Calculated properties

Task: estimate the HSE06 result for SrLaReN4 (space group P21/m).
Answer: theoretical min. direct gap 3.32 eV, bandgap calculated with spin–orbit coupling (SOC) 3.30 eV and theoretical minimum direct band gap with spin-orbit coupling 3.32 eV

Q: What does HSE06 give for Sm10S19 (space group P42/n) (remark: 4f levels left out)?
A: The theoretical min. direct gap is 1.18 eV.